DFT results

Q: What does r2SCAN+rVV10 give for Rb2CdUTe4 in No. 10?
A: The mean atomic volume is 36.7 Å3/atom.

Q: What does r²SCAN give for MoCrNiRu in Pmmm?
A: The D(EF) is 0.61 per eV per atom.

Task: estimate the r²SCAN result for Sr4LaO(BO3)3 in No. 8.
Answer: ΔEf -3.17 eV per atom

Q: What does r2SCAN+rVV10 with HSE06 band edges give for a C_O center in orthorhombic V2O5 in No. 59 (Wyckoff position 2a (0.25, 0.25, 0.01)) (remark: further charges may be stable)?
A: The number of singly occupied orbitals in the +4 charge state is 0.00 and the number of singly occupied orbitals in the +3 charge state is 1.

Q: What does HSE06 give for InAl4P3As2 in No. 44 (-3.6% biaxial strain parallel to (001))?
A: The wavenumber of the lowest-lying optical phonon at the Brillouin zone centre (negative if imaginary) is 62.52 cm^-1.

Task: estimate the r²SCAN result for CsLaTa2O7 in No. 123.
Answer: ΔEf -3.22 eV per atom

Task: estimate the r2SCAN+U+rVV10 result for RbGeVI6 in No. 149.
Answer: 300 K effective density of valence-band states NV 7.8e+19 cm^-3, VB1–VB2 splitting in the spin channel of the VBM 0.54 eV and energy spacing ΔE between the α- and β-spin valence-band tops 0.23 eV

Task: estimate the r2SCAN+rVV10 with HSE06 band edges result for P63/mmc Re(0001) on P42/mnm ZnF2(101) (remark: this method failed a lab check: a barrier's change between two metals on one substrate).
Answer: ΦBn 1.91 eV and ΦBp 4.24 eV

Q: What does r²SCAN give for Pt9Cu2In in No. 123?
A: The ⟨V_Bader⟩(Pt) is 16.4 Å³, the ⟨V_Bader⟩(Cu) is 10.0 Å³ and the ⟨V_Bader⟩(In) is 12.4 Å³.

Task: estimate the r2SCAN with HSE06 band edges result for a Mo_i center in BaMo3O10 in No. 14.
Answer: number of singly occupied orbitals in the +6 charge state 0.00, number of singly occupied orbitals in the +5 charge state 1, number of singly occupied orbitals in the +4 charge state 0.00, number of singly occupied orbitals in the +3 charge state 1 and number of singly occupied orbitals in the +2 charge state 2

Task: estimate the r2SCAN with HSE06 band edges result for a HfSi/SiGe(110) Schottky contact.
Answer: ΦBn 0.625 eV and ΦBp 0.410 eV

Task: estimate the HSE06 result for a V_N center in Hf2N2Se in No. 194 (remark: further charges may be stable).
Answer: trap level Et − Ev (+2/+3) 0.24 eV, trap depth Ec − Et (+2/+3) 1.23 eV, trap level Et − Ev (+1/+2) 0.40 eV, trap depth Ec − Et (+1/+2) 1.07 eV, trap level Et − Ev (0/+1) 1.46 eV and trap depth Ec − Et (0/+1) 0.01 eV

Q: What does r²SCAN give for V2Mo2C3 in C2/m?
A: The 46 component of the elastic stiffness tensor in Voigt notation is 3.4 GPa.

Q: What does HSE06 give for BeCl2 in No. 122?
A: The computed direct gap Eg^dir is 7.71 eV.

Task: estimate the r²SCAN result for LaZr2Zn9 in No. 166.
Answer: magnetic moment 0.19 μ_B/atom

Task: estimate the r²SCAN result for Ta9VO25 in No. 82.
Answer: maximum Pockels coefficient r_max 0.66 pm/V, maximum electro-optic figure of merit n³r 6.74 pm/V and maximum electro-optic figure of merit n³r/ε (ε along the field) 0.19 pm/V

Q: What does r2SCAN with HSE06 band edges give for a Te_i center in Na2Te2O5 in No. 15 (at the allowed chemical potentials that minimize its formation energy) (remark: further charges may be stable)?
A: The formation energy with the Fermi level at midgap is 3.21 eV.

Task: estimate the r²SCAN result for a V_O[0] center in LiZn(CO3)(OH) in No. 31 (2a site (0, 0.53, 0.94), O-rich conditions).
Answer: energy of formation with atoms fixed at their unrelaxed positions 5.97 eV and total magnetic moment change ΔM 0.0 Bohr magnetons

Q: What does r²SCAN give for Ba5TeSe4 in No. 71?
A: The computed minimum direct energy gap is 2.264 eV.

Q: What does r2SCAN shifted to the HSE06 gap give for Rb2Al2P2O in No. 12?
A: The direct absorption onset at α = 1 μm⁻¹ is 3.32 eV, the computed absorption onset relative to the band gap is 0.44 eV, the direct absorption onset at α = 10 μm⁻¹ is 3.89 eV, the α at 589 nm (direct transitions only) is 0.00 per μm and the ideal solar cell efficiency for a 0.5 μm thick absorber with direct absorption only is 2.3 %.

Q: What does r2SCAN + spin-orbit coupling give for TlScCl4 in P2/c?
A: The hole-band spin splitting is 0.00 meV, the valence-band spin-splitting coefficient α is 0.00 eV Å, the energy separation of the spin-split conduction bands is 0.00 meV and the conduction band spin splitting parameter αc is 0.00 eV Å.

Task: estimate the r²SCAN result for Zn3Mo2O9 in P21/m.
Answer: electron effective mass along b 4.5 m_0, me* at 18° from c 6.9 m_0 and effective electron mass at 18° to the a* axis 9.1 m_0

Q: What does r²SCAN give for LaCo2Al9 in No. 141?
A: The position of the reflectivity dip is 420 nm and the reflectivity at the dip wavelength is 54 %.

Q: What does r²SCAN give for SrLaAg3 in No. 63?
A: The ρλ along the worst axis is 38.8 ×10⁻¹⁶ Ω m² and the spin polarization of the current is -2 %.

Task: estimate the r²SCAN result for Zr4AuGaN2 in No. 187.
Answer: ρλ along the worst axis 41.3 ×10⁻¹⁶ Ω m²

Q: What does r²SCAN give for MgAl2O4 spinel in No. 227?
A: The critical strain at the ideal tensile strength is 24 % and the theoretical tensile strength along a cube axis is 25.6 GPa.

Q: What does PBEsol give for Ba2OsP2 in No. 139?
A: The magnetic moment is 0.05 μ_B/atom.

Q: What does HSE06 give for K2LiGdCl6 in Fm-3m?
A: The computed direct gap Eg^dir is 6.16 eV.

Q: What does rVV10 give for Ca2PbBr6 in No. 12 (-1.2% biaxial strain parallel to (001))?
A: The computed minimum direct energy gap is 3.280 eV.

Task: estimate the GW (G0W0 from r2SCAN) result for wollastonite (CaSiO3) in No. 2.
Answer: computed direct gap Eg^dir 8.24 eV, quasi-particle pole strength at the valence band top 0.80 and quasiparticle renormalization factor Z at the CBM 0.87

Task: estimate the r²SCAN result for a Zn_Ag[0] center in Zr4AgZn in No. 123 (relative to the pure elements, supercell of 24 atoms).
Answer: defect formation energy -0.14 eV

Task: estimate the r2SCAN+rVV10 result for C7H7LiO4 in P21/c.
Answer: mh* along b 6.1 m_0 and effective mass of holes at an angle of 13° to [10−1] 45 m_0